Calculated properties

CdBe2Se3 (space group Fdd2)
functional: r2SCAN
bulk over shear modulus: 1.92
longitudinal sound speed: 4.80 km/s
transverse sound speed: 2.66 km/s
mean sound speed: 2.96 km/s
Debye temperature: 322 K
minimum lattice thermal conductivity: 0.75 W/(m K)

SrFeNiP2 (space group I-4m2, no. 119)
functional: r2SCAN
remark: metallic, and in good metals electrons carry most of the heat
bulk over shear modulus: 1.72
longitudinal sound speed: 5.22 km/s
transverse sound speed: 2.99 km/s
mean sound speed: 3.32 km/s
Debye temperature: 383 K
minimum lattice thermal conductivity: 0.94 W/(m K)

Cu2Au5Al (space group Pbam, no. 55)
functional: r2SCAN
remark: metallic, and in good metals electrons carry most of the heat
bulk over shear modulus: 4.79
longitudinal sound speed: 3.59 km/s
transverse sound speed: 1.45 km/s
mean sound speed: 1.64 km/s
Debye temperature: 195 K
minimum lattice thermal conductivity: 0.58 W/(m K)

Ti4Mo3Pd (space group Pmmm, no. 47)
functional: r2SCAN
remark: metallic, and in good metals electrons carry most of the heat
bulk over shear modulus: 3.60
longitudinal sound speed: 5.62 km/s
transverse sound speed: 2.53 km/s
mean sound speed: 2.86 km/s
Debye temperature: 340 K
minimum lattice thermal conductivity: 0.95 W/(m K)